Crystal & Symmetry & Method & Unit-cell volume [Å³] & Number of formula units Z \\
\hline
CaGaNb6 & P4/nmm & r²SCAN & 311.8 & 2 \\